Calculated properties

Compound  Symmetry  Case  Functional  Remark  Result
TmCsS2  #166  S-site P (P_S)  r2SCAN+rVV10 with HSE06 band edges  -  zero-phonon line (ZPL) for electron capture at q = 0 1.67 eV; E_rel (e⁻ capture at q = 0) 0.52 eV; average phonon energy for electron capture in charge state 0 23 meV; lower-bound Huang-Rhys factor for capture of an electron by the defect with charge 0 22.7; classical electron capture barrier for charge state 0 0.63 eV; E_em (radiative e⁻ capture, initial charge 0) 1.15 eV
periclase (magnesia)  -  Pd interstitial defect (Pd_i)  DD-RSH-CAM  -  zero-phonon energy for hole capture at a centre of charge 0 4.39 eV; mean phonon energy ħω for hole capture at q = 0 52 meV
LiBa2ReN4  P21/m  interstitial N  r2SCAN with HSE06 band edges  -  zero-phonon line (ZPL) for electron capture at q = +1 1.54 eV; E_rel (e⁻ capture at q = +1) 0.65 eV; average phonon energy for electron capture in charge state +1 92 meV; classical electron capture barrier for charge state +1 0.31 eV; E_em (radiative e⁻ capture, initial charge +1) 0.89 eV; luminescence band width at 300 K for capture of an electron by the defect with charge +1 0.59 eV
double perovskite barium magnesium tungstate  #225  antisite Mg on the W sublattice (Mg_W)  r2SCAN with HSE06 band edges  -  zero-phonon line (ZPL) for electron capture at q = -3 1.93 eV; E_rel (e⁻ capture at q = -3) 0.74 eV; average phonon energy for electron capture in charge state -3 51 meV; lower-bound Huang-Rhys factor for capture of an electron by the defect with charge -3 14.4; classical electron capture barrier for charge state -3 0.48 eV; E_em (radiative e⁻ capture, initial charge -3) 1.19 eV
NbGaBa2O6  #225  O monovacancy (V_O)  r2SCAN with HSE06 band edges  -  zero-phonon energy for hole capture at a centre of charge +1 3.28 eV; relaxation energy E_rel (hole capture, initial charge +1) 0.97 eV; mean phonon energy ħω for hole capture at q = +1 57 meV; lower bound on the HR factor for hole capture at charge +1 17.1; photoluminescence peak energy for radiative recombination of a valence-band hole with the defect in charge state +1 2.31 eV
1T-platinum(IV) sulfide  -  S-site N (N_S)  r2SCAN+rVV10 with HSE06 band edges  -  zero-phonon energy for hole capture at a centre of charge -1 0.81 eV; relaxation energy E_rel (hole capture, initial charge -1) 0.22 eV; mean phonon energy ħω for hole capture at q = -1 47 meV; lower bound on the HR factor for hole capture at charge -1 4.8; ΔE_b (classical, nonradiative hole capture, q = -1) 0.38 eV; photoluminescence peak energy for radiative recombination of a valence-band hole with the defect in charge state -1 0.59 eV
Al3GaO6  #148  Ga monovacancy (V_Ga)  r2SCAN with HSE06 band edges  further charges may be stable  zero-phonon line (ZPL) for electron capture at q = -2 3.68 eV; E_rel (e⁻ capture at q = -2) 1.44 eV; average phonon energy for electron capture in charge state -2 79 meV; lower-bound Huang-Rhys factor for capture of an electron by the defect with charge -2 18.3; classical electron capture barrier for charge state -2 0.87 eV; E_em (radiative e⁻ capture, initial charge -2) 2.24 eV
trirutile lithium hexafluorogermanate  -  F-site S (S_F), crystallographic position 8j, x/a = 0.31, y/b = 0.31, z/c = 0.35  r2SCAN with HSE06 band edges  further charges may be stable  zero-phonon energy for hole capture at a centre of charge -1 5.62 eV; relaxation energy E_rel (hole capture, initial charge -1) 1.42 eV; mean phonon energy ħω for hole capture at q = -1 62 meV; lower bound on the HR factor for hole capture at charge -1 23.0; ΔE_b (classical, nonradiative hole capture, q = -1) 3.09 eV; photoluminescence peak energy for radiative recombination of a valence-band hole with the defect in charge state -1 4.19 eV
Al7BN8  #8  Al-site Hf (Hf_Al), at (0.34, 0.24, 0.17) on the 4b Wyckoff position  r2SCAN with HSE06 band edges  -  zero-phonon energy for hole capture at a centre of charge 0 3.86 eV
PdSeO4 (palladium selenate)  #15  O-site F (F_O), 8f site, fractional coordinates 0.18, 0.08, 0.78  r2SCAN with HSE06 band edges  further charges may be stable  zero-phonon line (ZPL) for electron capture at q = 0 1.78 eV; E_rel (e⁻ capture at q = 0) 0.32 eV; average phonon energy for electron capture in charge state 0 55 meV; lower-bound Huang-Rhys factor for capture of an electron by the defect with charge 0 5.7; classical electron capture barrier for charge state 0 1.69 eV; E_em (radiative e⁻ capture, initial charge 0) 1.46 eV
MgTi2O10P2  #14  O self-interstitial (O_i)  r2SCAN with HSE06 band edges  -  zero-phonon line (ZPL) for electron capture at q = +1 3.10 eV; E_rel (e⁻ capture at q = +1) 1.53 eV; E_em (radiative e⁻ capture, initial charge +1) 1.57 eV; luminescence band width at 300 K for capture of an electron by the defect with charge +1 0.81 eV
MgAl2S4 (magnesium thioaluminate)  #62  Mg-site Eu (Eu_Mg)  r2SCAN with HSE06 band edges  -  zero-phonon line (ZPL) for electron capture at q = +1 2.48 eV; E_rel (e⁻ capture at q = +1) 0.25 eV; average phonon energy for electron capture in charge state +1 47 meV; lower-bound Huang-Rhys factor for capture of an electron by the defect with charge +1 5.5; classical electron capture barrier for charge state +1 4.87 eV; E_em (radiative e⁻ capture, initial charge +1) 2.23 eV
AlInP2  #122  antisite P on the Al sublattice (P_Al)  r2SCAN with HSE06 band edges  -  zero-phonon energy for hole capture at a centre of charge +1 1.23 eV; relaxation energy E_rel (hole capture, initial charge +1) 0.27 eV; mean phonon energy ħω for hole capture at q = +1 36 meV; lower bound on the HR factor for hole capture at charge +1 7.7; ΔE_b (classical, nonradiative hole capture, q = +1) 0.85 eV; photoluminescence peak energy for radiative recombination of a valence-band hole with the defect in charge state +1 0.96 eV
HfBa2O4  #139  O-site N (N_O), on the 4c site with fractional coordinates (0, 0.5, 0)  r2SCAN with HSE06 band edges  -  zero-phonon line (ZPL) for electron capture at q = 0 2.89 eV; average phonon energy for electron capture in charge state 0 46 meV
NbLaBa2O6  #12  antisite La on the Ba sublattice (La_Ba)  r2SCAN with HSE06 band edges  further charges may be stable  zero-phonon energy for hole capture at a centre of charge 0 4.10 eV; relaxation energy E_rel (hole capture, initial charge 0) 0.86 eV; mean phonon energy ħω for hole capture at q = 0 75 meV; lower bound on the HR factor for hole capture at charge 0 11.4; ΔE_b (classical, nonradiative hole capture, q = 0) 3.08 eV; photoluminescence peak energy for radiative recombination of a valence-band hole with the defect in charge state 0 3.25 eV
2H-MoS2  P63/mmc  As on Mo's site  DD-RSH-CAM  -  zero-phonon line (ZPL) for electron capture at q = 0 1.11 eV; E_rel (e⁻ capture at q = 0) 0.02 eV; E_em (radiative e⁻ capture, initial charge 0) 1.09 eV; luminescence band width at 300 K for capture of an electron by the defect with charge 0 0.07 eV